Ba2MnPdO6 in R-3m
functional: r2SCAN+U
separation of the two highest valence bands in the VBM spin channel: 0.01 eV

SrSn2Bi2As4 in P-3m1
functional: PBEsol
formation energy from the elements: -0.30 eV atom⁻¹

Pd$_{3}$CuBe$_{2}$ in P4/mmm
functional: r²SCAN
copper electric field gradient (V$_{zz}$): 0.42 ×10²¹ V/m²
Cu quadrupolar asymmetry parameter η$_{Q}$: 0.00
absolute value of the nuclear quadrupole coupling constant of copper: 2.25 MHz
highest zero-field quadrupole resonance frequency of the Cu nuclei: 1.12 MHz
beryllium electric field gradient (V$_{zz}$): -0.02 ×10²¹ V/m²

Y$_{2}$Au$_{2}$Sn$_{3}$ in Cmcm
functional: r²SCAN
product of resistivity and electron mean free path along the least favourable axis: 49.0 ×10⁻¹⁶ Ω m²

NaLiCl$_{2}$ in P4/mmm
functional: r2SCAN shifted to the HSE06 gap
direct absorption edge (α = 1 μm⁻¹): 6.95 eV
calculated absorption edge offset above E$_{g}$: 0.01 eV
direct absorption edge (α = 10 μm⁻¹): 7.55 eV
589 nm absorption coefficient due to k-conserving transitions: 0.00 per μm
ideal PCE at 0.5 μm absorber thickness (direct transitions only): 0.0 %

MgMnTi$_{2}$O$_{6}$ in R3
functional: r²SCAN
volume: 10.5 Å3/atom

HfFeRhAl in F$\bar{4}$3m
functional: r²SCAN
Pugh ratio (K/G): 1.52
longitudinal wave speed c$_{L}$: 5.61 km s⁻¹
shear-wave speed c$_{s}$: 3.32 km s⁻¹
Debye velocity: 3.68 km s⁻¹
Debye temperature: 450 K
κ$_{ph}$,min: 1.2 W/m·K

ThCr2Si2-type KNi$_{2}$Se$_{2}$
functional: r²SCAN
Ni atomic magnetic moment μ(Ni): 0.97 Bohr magnetons
Se atomic magnetic moment μ(Se): 0.15 Bohr magnetons

Gd$_{2}$Cu(SO$_{4}$)$_{2}$(TeO$_{3}$)$_{2}$ in P$\bar{1}$
functional: r²SCAN
elastic constant C$_{11}$: 123 GPa
elastic constant C$_{12}$: 25.0 GPa
elastic constant C$_{13}$: 41.6 GPa
elastic constant C$_{22}$: 103 GPa
elastic constant C$_{23}$: 39.6 GPa
elastic constant C$_{33}$: 85.6 GPa

cadmium metaniobate in C2/m, -1.2% biaxial strain in the (001) plane
functional: DSH
calculated band gap: 5.93 eV

ScAuAg in P4/mmm
functional: r2SCAN+SOC
density of states N(E) averaged over approximately E$_{F}$ ± 0.2 eV: 0.327 states/eV per atom

CdZnGe$_{2}$As$_{4}$ in I$\bar{4}$, +0.8% uniaxial strain along [001]
functional: HSE06
mean transverse strain ε$_{trans}$: -0.264 %

C$_{11}$H$_{10}$Cl$_{2}$CuIN$_{2}$S$_{2}$ in P$\bar{1}$
functional: r2SCAN+rVV10
volume: 13.6 Å3/atom

Cu$_{2}$InGaSe$_{4}$ in I$\bar{4}$
functional: r²SCAN
lowest optical phonon frequency at Γ (imaginary shown as negative): 60.53 1/cm

La$_{3}$Pd$_{4}$Si$_{4}$ in Immm
functional: r²SCAN
total magnetic moment per atom: 0.00 μB per atom

glassy Sn$_{0.4}$Ga$_{0.36}$Zn$_{0.24}$O$_{1.58}$
functional: r2SCAN with HSE06's shift
remark: a learned potential made the glass
calculated Tauc optical gap: 2.559 eV
optical constant n at 633 nm: 1.998

BaMgAu$_{4}$Sn$_{2}$ in R$\bar{3}$m
functional: r²SCAN
5p orbital population per Sn atom (occupied states): 3.2
barycentre of the filled part of the Sn 5p band referenced to the Fermi energy: -3.26 eV

Na$_{4}$Y$_{3}$ScS$_{8}$ in R$\bar{3}$m
functional: r²SCAN
E$_{hull}$: 9 meV/atom
E$_{coh}$: 4.88 eV atom⁻¹
volumetric mass density: 3.11 g/cc

BaSrZr$_{2}$O$_{6}$ in P$\bar{6}$m2
functional: r2SCAN+rVV10
direction-averaged hole mass m$_{h}$ (harmonic mean): 1.882 m0

BaSr$_{2}$O in Fd$\bar{3}$m
functional: r2SCAN+rVV10
volumetric mass density: 3.18 g/cc

Rb$_{2}$Pb$_{2}$AsP in R3m
functional: r²SCAN
effective mass of electrons: 0.30 m0

Pd$_{3}$Pt$_{4}$In$_{2}$ in C2/m
functional: r²SCAN
plasma frequency: 4.67 eV
r.m.s. Fermi speed: 5.19 ×10⁵ m/s
ρ$_{0}$ × λ: 12.7 ×10⁻¹⁶ Ω m²
plasma frequency along the direction where it is lowest: 4.23 eV
ω$_{p}$,max: 5.31 eV
product of resistivity and electron mean free path along the most favourable axis: 10.7 ×10⁻¹⁶ Ω m²

Cu2CdSnSe4 in Pmm2
functional: WC
remark: doubtful: it includes the strain energy of another functional's geometry
formation energy from the elements: -0.22 eV atom⁻¹

Ta$_{2}$ZrSi$_{3}$C$_{6}$ in P3m1
functional: r2SCAN+D3(BJ)
formation energy from the elements: -0.08 eV atom⁻¹

VSbS$_{4}$ in C2/m
functional: r2SCAN+rVV10
calculated band gap: 0.60 eV

Co$_{2}$HfGe$_{2}$ in I4/mmm
functional: LDA (VWN)
density of states N(E) averaged over approximately E$_{F}$ ± 0.4 eV: 0.703 states/eV per atom

Y$_{5}$Al$_{2}$Sb$_{2}$ in Cmce
functional: r2SCAN+rVV10
bulk modulus K: 66 GPa

AgMoO$_{2}$(PO$_{4}$) in P2$_{1}$/c, Ag interstitial
functional: DD-RSH-CAM
remark: further charges may be stable
(+1/+2) double donor level above the valence band: 0.47 eV
(+1/+2) double donor level below the conduction band: 4.36 eV
(0/+1) donor level above the valence band: 3.45 eV
(0/+1) donor level below the conduction band: 1.37 eV

Y$_{6}$GaSe$_{4}$ in Cmcm
functional: r2SCAN+rVV10
gallium electric field gradient (V$_{zz}$): -2.28 ×10²¹ V/m²
Ga quadrupolar asymmetry parameter η$_{Q}$: 0.60
absolute value of the nuclear quadrupole coupling constant of gallium: 9.42 MHz
highest zero-field quadrupole resonance frequency of the Ga nuclei: 4.99 MHz

Y$_{2}$Ni$_{2}$Cu$_{3}$ in C2/m, (100) slab, 13.2 Å film
functional: LDA
density of states N(E) averaged over approximately E$_{F}$ ± 0.2 eV: 0.556 states/eV per atom

Sr2FeNbO6 in P21/c
functional: HSE06
remark: not the ground state
largest atomic spin magnetic moment: 4.189 Bohr magnetons

RbMoF$_{4}$ in P2$_{1}$/c
functional: r2SCAN+U
absolute value of the nuclear quadrupole coupling constant of molybdenum: 5.70 MHz
highest zero-field quadrupole resonance frequency of the Mo nuclei: 1.67 MHz